Sc₂MnGe₂ in P4/mbm | r²SCAN | unit cell volume (Z = 2) 181.6 Å³
TiCu₃Zn₄ in P4/mmm | r²SCAN | unit cell volume (8 atoms) 106.1 Å³
Rb₂UPuSe₆ in Fm-3m | r2SCAN+rVV10 | unit cell volume 1281 Å³ | number of formula units Z 4 | volume per atom 32.02 Å³
ZrNBr in Pmmn | r2SCAN+rVV10 | unit cell volume 128.9 Å³ | number of atoms in the cell 6
Rb in Im-3m | AM05 | volume of the unit cell (2 atoms) 183.2 Å³
Na₃GdI₆ in C2 | PBE+U | unit-cell volume (20 atoms) 831.2 Å³
PbBeSTe in I-4m2 | GGA-PBEsol | volume of the conventional unit cell 381.8 Å³ | number of formula units Z 4
TiNbN₂ in P-6m2 | optB88-vdW | unit cell volume 40.82 Å³ | number of formula units Z 1
K2TeO4 in I-42m | LDA | unit-cell volume 339.4 Å³ | number of atoms in the cell 14
CaWN₃ in C2/m | r²SCAN | cell volume 289.4 Å³ | number of atoms in the cell 20
BaO in R3c | r²SCAN | volume of the unit cell (hexagonal axes) 1051 Å³ | number of atoms in the cell 48
pyrite-type NiAs₂ in Pa-3 | GGA-PBE | cell volume V (12 atoms) 194.8 Å³
Ti₂VAl in Fm-3m | GGA-PBE | unit cell volume 253.8 Å³ | number of atoms in the cell 16
NaLiZnSe2 in C2/m | r²SCAN | conventional cell volume (Z = 4) 443.2 Å³ | volume per atom 22.16 Å³
Tm₄Pt₁₇Al₃ in Pmmm | r²SCAN | unit-cell volume (Z = 1) 383.8 Å³
KYF₄ in R-3m | GGA-PBE | conventional cell volume (hexagonal axes, Z = 3) 298.4 Å³
CH6BF4N3 in R3m | HSE06+D3 (remark: doubtful: the pseudopotential, basis or grid may have caused an error) | conventional cell volume (hexagonal axes) 402.8 Å³ | number of formula units Z 3 | volume per atom 8.952 Å³
Mg₃STe₂ in Imm2 | GGA-PBEsol | cell volume V (Z = 2) 351.3 Å³
MgCdSSe in R3m | N12-SX | cell volume (hexagonal axes) 307.6 Å³ | number of formula units Z 3
SrCoGe3 in I4mm | r²SCAN | conventional cell volume (Z = 2) 187.6 Å³
WV₂S₂Se₄ in P3m1 | rev-vdW-DF2 | volume of the unit cell 178.6 Å³ | number of atoms in the cell 9
Hf₅Sb₄ in I4/m | r²SCAN | volume of the conventional unit cell 459.4 Å³ | number of atoms in the cell 18
CaCoNiSb₂ in I-4m2 | AM05 | volume of the unit cell (10 atoms) 197.6 Å³
Pd₂Ni₂SnGe in P-1 | GGA-PBEsol | conventional cell volume (12 atoms) 173.6 Å³ | volume per atom 14.47 Å³
Pt₂Co₅Ni₃ in P3m1 | GGA-PBEsol | volume of the conventional unit cell (Z = 1) 116.3 Å³ | volume per atom 11.63 Å³
CuPt-ordered Ga₂PAs in R3m | GGA-PBE | volume of the conventional unit cell (hexagonal axes) 271.2 Å³ | number of formula units Z 3
Hf₄TiW in Amm2 | N12 | volume of the conventional unit cell (12 atoms) 236.7 Å³
WPtAg in P4/nmm | r²SCAN | cell volume (Z = 2) 96.04 Å³
Y₄AlS₃ in Pm-3m | r²SCAN | cell volume V 180.9 Å³ | number of atoms in the cell 8 | volume per atom 22.61 Å³
NaLiAu₂Pb₂Te₄ in P2 | GGA-PBEsol | volume of the conventional unit cell 293.5 Å³ | number of formula units Z 1 | volume per atom 29.35 Å³
InNb₂O₄F₂ in I4₁/amd | r²SCAN | unit-cell volume 593.6 Å³ | number of formula units Z 4
LiCu₂VS₃Se in Cm | r²SCAN | unit-cell volume 350.6 Å³ | number of formula units Z 2 | volume per atom 21.91 Å³